Computed values

## MoSnS2Te2 (Imm2)
LAK results
volume of the unit cell (Z = 4): 733.4 Å³
volume per atom: 30.56 Å³

## Y7Co3 (P2_1)
r2SCAN meta-GGA results
volume of the unit cell (Z = 2): 505.8 Å³
volume per atom: 25.29 Å³

## L12 TiCo3 (Pm-3m)
DFT (PBEsol) results
volume of the unit cell (Z = 1): 43.92 Å³

## kyanite-type Al2GeO5
r2SCAN meta-GGA results
volume of the unit cell: 309.8 Å³
number of atoms in the cell: 32

## Ti2TaNbRu4 (P4/mmm)
r2SCAN+D3(BJ) results
volume of the unit cell: 119.1 Å³
number of formula units Z: 1

## Sr2Pt3CuSn4 (P-4m2)
PET-OMat-S (machine-learned potential) results
volume of the unit cell: 236.2 Å³
number of atoms in the cell: 10

## Mn12Si3Ge (Pm-3m)
DFT (PBEsol) results
remark: doubtful
volume of the unit cell: 175.1 Å³
number of formula units Z: 1
volume per atom: 10.94 Å³

## TaNb2Sb3 (Imm2)
HSEsol results
volume of the unit cell (Z = 4): 489.1 Å³

## ZrTiPt2Cu2In2 (P-4m2)
SG4 results
volume of the unit cell: 130.0 Å³
number of formula units Z: 1

## Y2AlSi2 (Immm)
DFT-LDA results
volume of the unit cell: 193.0 Å³
number of formula units Z: 2
volume per atom: 19.30 Å³

## Ta3TiV2Cu2 (Pmm2)
BEEF-vdW results
volume of the unit cell (Z = 1): 124.7 Å³

## CsClF6 (R-3)
DFT-LDA results
volume of the unit cell (hexagonal axes, Z = 3): 363.2 Å³